Computed values

Compound & Space group & Method & Result \\
\hline
SrCdSiS4 & I-4 & r²SCAN+rVV10 & unit cell volume 328.2 Å³; number of formula units Z 2 \\
In2AlAs3 & I-4m2 & PET-OMat-S (machine-learned potential) & unit cell volume (12 atoms) 329.1 Å³ \\